First-principles data

Calculations on ordered Cd₀.₅Zn₀.₅S (space group Cm) with r2SCAN meta-GGA yield a vibrational entropy S_vib at T = 50 K of 9.6 J/(mol K), a vibrational entropy S_vib at T = 100 K of 24.0 J/(mol K), a vibrational entropy S_vib at T = 200 K of 48.6 J/(mol K), a vibrational entropy S_vib at T = 298 K of 66.0 J/(mol K), a vibrational entropy S_vib at T = 600 K of 99.2 J/(mol K) and a vibrational entropy S_vib at T = 1000 K of 124.4 J/(mol K).
With r2SCAN meta-GGA, we obtain for InSbO₄ (space group Cmmm) a vibrational entropy S_vib at T = 50 K of 6.0 J/(mol K), a vibrational entropy S_vib at T = 100 K of 25.8 J/(mol K), a vibrational entropy S_vib at T = 200 K of 71.4 J/(mol K), a vibrational entropy S_vib at T = 298 K of 111.0 J/(mol K), a vibrational entropy S_vib at T = 600 K of 199.2 J/(mol K) and a vibrational entropy S_vib at T = 1000 K of 271.8 J/(mol K).
With r2SCAN meta-GGA, we obtain for Cr₂Ba₃S₆ (space group R-3c) a vibrational entropy S_vib at T = 50 K of 37 J/(mol K), a vibrational entropy S_vib at T = 100 K of 118 J/(mol K), a vibrational entropy S_vib at T = 200 K of 257 J/(mol K), a vibrational entropy S_vib at T = 298 K of 355 J/(mol K), a vibrational entropy S_vib at T = 600 K of 540 J/(mol K) and a vibrational entropy S_vib at T = 1000 K of 679 J/(mol K).
With r²SCAN+rVV10, we obtain for MgBr2·2H2O (space group C2/m) a vibrational entropy S_vib at T = 50 K of 26.1 J/(mol K), a vibrational entropy S_vib at T = 100 K of 69.3 J/(mol K), a vibrational entropy S_vib at T = 200 K of 143.1 J/(mol K), a vibrational entropy S_vib at T = 298 K of 198.0 J/(mol K), a vibrational entropy S_vib at T = 600 K of 311.4 J/(mol K) and a vibrational entropy S_vib at T = 1000 K of 403.2 J/(mol K).
Calculations on Fe₅Si (space group P-3m1) with r2SCAN meta-GGA yield a vibrational entropy S_vib at T = 50 K of 6.0 J/(mol K), a vibrational entropy S_vib at T = 100 K of 33.0 J/(mol K), a vibrational entropy S_vib at T = 200 K of 97.8 J/(mol K), a vibrational entropy S_vib at T = 298 K of 148.2 J/(mol K), a vibrational entropy S_vib at T = 600 K of 246.6 J/(mol K) and a vibrational entropy S_vib at T = 1000 K of 321.6 J/(mol K).
Calculations on CrB-type CaSi with r2SCAN meta-GGA yield a vibrational entropy S_vib at T = 50 K of 2.6 J/(mol K), a vibrational entropy S_vib at T = 100 K of 13.8 J/(mol K), a vibrational entropy S_vib at T = 200 K of 37.6 J/(mol K), a vibrational entropy S_vib at T = 298 K of 55.0 J/(mol K), a vibrational entropy S_vib at T = 600 K of 88.2 J/(mol K) and a vibrational entropy S_vib at T = 1000 K of 113.2 J/(mol K). In the lab, it shows a standard entropy of 45.2 J/(mol K) (orthorhombic, 298 K).
With r2SCAN meta-GGA, we obtain for Zn₂Mo₃N (space group P4₁32) a vibrational entropy S_vib at T = 50 K of 10.8 J/(mol K), a vibrational entropy S_vib at T = 100 K of 48.0 J/(mol K), a vibrational entropy S_vib at T = 200 K of 116.4 J/(mol K), a vibrational entropy S_vib at T = 298 K of 166.2 J/(mol K), a vibrational entropy S_vib at T = 600 K of 264.0 J/(mol K) and a vibrational entropy S_vib at T = 1000 K of 338.4 J/(mol K).
With r2SCAN meta-GGA, we obtain for Au₇P₁₀I (space group P-31m) a vibrational entropy S_vib at T = 50 K of 121 J/(mol K), a vibrational entropy S_vib at T = 100 K of 256 J/(mol K), a vibrational entropy S_vib at T = 200 K of 459 J/(mol K), a vibrational entropy S_vib at T = 298 K of 607 J/(mol K), a vibrational entropy S_vib at T = 600 K of 898 J/(mol K) and a vibrational entropy S_vib at T = 1000 K of 1123 J/(mol K).
Calculations on Ca2SnS4 (space group Cmmm) with r²SCAN+rVV10 yield a vibrational entropy S_vib at T = 50 K of 16.1 J/(mol K), a vibrational entropy S_vib at T = 100 K of 58.1 J/(mol K), a vibrational entropy S_vib at T = 200 K of 141.4 J/(mol K), a vibrational entropy S_vib at T = 298 K of 202.3 J/(mol K), a vibrational entropy S_vib at T = 600 K of 318.5 J/(mol K) and a vibrational entropy S_vib at T = 1000 K of 406.7 J/(mol K).
Calculations on MgRb₃H₅ (space group I4/mcm) with r2SCAN meta-GGA yield a vibrational entropy S_vib at T = 50 K of 46.8 J/(mol K), a vibrational entropy S_vib at T = 100 K of 102.6 J/(mol K), a vibrational entropy S_vib at T = 200 K of 180.0 J/(mol K), a vibrational entropy S_vib at T = 298 K of 237.6 J/(mol K), a vibrational entropy S_vib at T = 600 K of 360.9 J/(mol K) and a vibrational entropy S_vib at T = 1000 K of 465.3 J/(mol K).
Calculations on Bi₂PbPo₂S₂ (space group R-3m) with r²SCAN+rVV10 yield a vibrational entropy S_vib at T = 50 K of 75.6 J/(mol K), a vibrational entropy S_vib at T = 100 K of 162.4 J/(mol K), a vibrational entropy S_vib at T = 200 K of 271.6 J/(mol K), a vibrational entropy S_vib at T = 298 K of 338.8 J/(mol K), a vibrational entropy S_vib at T = 600 K of 459.9 J/(mol K) and a vibrational entropy S_vib at T = 1000 K of 548.8 J/(mol K).
Calculations on WO2 (space group Fm-3m) with r²SCAN+U yield a vibrational entropy S_vib at T = 50 K of 1.8 J/(mol K), a vibrational entropy S_vib at T = 100 K of 9.3 J/(mol K), a vibrational entropy S_vib at T = 200 K of 28.2 J/(mol K), a vibrational entropy S_vib at T = 298 K of 46.5 J/(mol K), a vibrational entropy S_vib at T = 600 K of 89.4 J/(mol K) and a vibrational entropy S_vib at T = 1000 K of 125.4 J/(mol K). Measurements on WO2 (monoclinic, P21/c) find a standard entropy of 12.08 cal/(mol K) (298 K).
With r2SCAN meta-GGA, we obtain for Th₂FeSe₅ (space group C2/c) a vibrational entropy S_vib at T = 50 K of 46.4 J/(mol K), a vibrational entropy S_vib at T = 100 K of 129.6 J/(mol K), a vibrational entropy S_vib at T = 200 K of 248.0 J/(mol K), a vibrational entropy S_vib at T = 298 K of 324.0 J/(mol K), a vibrational entropy S_vib at T = 600 K of 460.8 J/(mol K) and a vibrational entropy S_vib at T = 1000 K of 562.4 J/(mol K).
With r²SCAN+U, we obtain for barysilite (MnPb₈Si₆O₂₁) a vibrational entropy S_vib at T = 50 K of 126 J/(mol K), a vibrational entropy S_vib at T = 100 K of 310 J/(mol K), a vibrational entropy S_vib at T = 200 K of 619 J/(mol K), a vibrational entropy S_vib at T = 298 K of 860 J/(mol K), a vibrational entropy S_vib at T = 600 K of 1379 J/(mol K) and a vibrational entropy S_vib at T = 1000 K of 1811 J/(mol K).
Calculations on Pb₃Zn₃WO₁₄P₂ (space group P321) with r2SCAN meta-GGA yield a vibrational entropy S_vib at T = 50 K of 83 J/(mol K), a vibrational entropy S_vib at T = 100 K of 205 J/(mol K), a vibrational entropy S_vib at T = 200 K of 405 J/(mol K), a vibrational entropy S_vib at T = 298 K of 561 J/(mol K), a vibrational entropy S_vib at T = 600 K of 895 J/(mol K) and a vibrational entropy S_vib at T = 1000 K of 1171 J/(mol K).
With r²SCAN+U, we obtain for ZnVO₅P (space group C2/c) a vibrational entropy S_vib at T = 50 K of 14.4 J/(mol K), a vibrational entropy S_vib at T = 100 K of 41.6 J/(mol K), a vibrational entropy S_vib at T = 200 K of 98.4 J/(mol K), a vibrational entropy S_vib at T = 298 K of 146.4 J/(mol K), a vibrational entropy S_vib at T = 600 K of 256.8 J/(mol K) and a vibrational entropy S_vib at T = 1000 K of 350.4 J/(mol K).